First-principles data

According to DFT (r2SCAN), orthorhombic UVSe<sub>3</sub> (Pnma) has a single-crystal elastic constant C44 of 21.7 GPa, a single-crystal elastic constant C55 of 53.3 GPa and a single-crystal elastic constant C66 of 48.8 GPa. At the r²SCAN+rVV10 level, triclinic C<sub>19</sub>H<sub>25</sub>NO<sub>8</sub> (P1) shows a single-crystal elastic constant C44 of 9.9 GPa, a single-crystal elastic constant C55 of 3.9 GPa, a single-crystal elastic constant C66 of 8.5 GPa, a single-crystal elastic constant C14 of 1.1 GPa, a single-crystal elastic constant C15 of 1.0 GPa and a single-crystal elastic constant C16 of -0.3 GPa. According to DFT (r2SCAN), orthorhombic strontium lutetium oxide (SrLu<sub>2</sub>O<sub>4</sub>) (Cmcm) has a single-crystal elastic constant C44 of 88.4 GPa, a single-crystal elastic constant C55 of 46.0 GPa and a single-crystal elastic constant C66 of 78.8 GPa. At the DFT (r2SCAN) level, TaAl5 (P6322) shows a single-crystal elastic constant C11 of 203 GPa, a single-crystal elastic constant C12 of 79.3 GPa, a single-crystal elastic constant C13 of 74.0 GPa, a single-crystal elastic constant C33 of 244 GPa and a single-crystal elastic constant C44 of 82.8 GPa. According to r²SCAN+rVV10, triclinic La<sub>3</sub>SnO (P-1) has a single-crystal elastic constant C45 of 5.5 GPa, a single-crystal elastic constant C46 of 3.6 GPa and a single-crystal elastic constant C56 of -6.8 GPa. At the DFT (r2SCAN) level, Ce3ThO8 (Pm-3m) shows a single-crystal elastic constant C11 of 364 GPa, a single-crystal elastic constant C12 of 107 GPa and a single-crystal elastic constant C44 of 57.4 GPa. At the DFT (r2SCAN) level, thomsenolite (NaCaAlF<sub>6</sub>·H<sub>2</sub>O) shows a single-crystal elastic constant C46 of -4.4 GPa. At the DFT (r2SCAN) level, orthorhombic BaAl<sub>4</sub>O<sub>7</sub> (Pmn2<sub>1</sub>) shows a single-crystal elastic constant C11 of 107 GPa, a single-crystal elastic constant C12 of 22.0 GPa, a single-crystal elastic constant C13 of 12.5 GPa, a single-crystal elastic constant C22 of 106 GPa, a single-crystal elastic constant C23 of 14.6 GPa and a single-crystal elastic constant C33 of 108 GPa.